crystal; space group; functional; result
Ta2Al3Pb; Fmmm; r²SCAN+SOC; "unit cell volume 530.9 Å³; number of formula units Z 4"
ZrAl₂SrO₆; #155; rigid-ion Morse (force field); "conventional cell volume (hexagonal axes) 311.9 Å³; number of formula units Z 3; volume per atom 10.40 Å³"
NaLi2Cl3; P21/c; DFT-PBEsol; conventional cell volume (Z = 4) 528.0 Å³
Ge₃Si₁₃; #160; PET-OMat-S (machine-learned potential); cell volume V (hexagonal axes, 48 atoms) 1006 Å³
Si₂TeO₇; #2; r²SCAN+rVV10; "cell volume 127.8 Å³; number of atoms in the cell 10"
Cr₄Mn₃PbO₁₂; #204; PBE+U; "unit cell volume 424.8 Å³; number of formula units Z 2"
Cd₄S₂SeTe; #119; DFT-PBE; "cell volume 378.2 Å³; number of atoms in the cell 16; volume per atom 23.64 Å³"
Au₂AgCu₂Pd₂; #12; DFT-r2SCAN; "volume of the unit cell 210.6 Å³; number of atoms in the cell 14; volume per atom 15.04 Å³"
Zr₃Se₄Te₂; #164; BEEF-vdW; "volume of the conventional unit cell 265.1 Å³; number of formula units Z 1; volume per atom 29.46 Å³"
Ga₄Ru₅Mn; #123; DFT-r2SCAN; "unit-cell volume 134.4 Å³; number of formula units Z 1"
PbAl₃; #221; DFT-PBE; volume of the unit cell (4 atoms) 86.17 Å³
Sc2MgGaSi; Pmc21; DFT-r2SCAN; "unit-cell volume 192.3 Å³; number of atoms in the cell 10"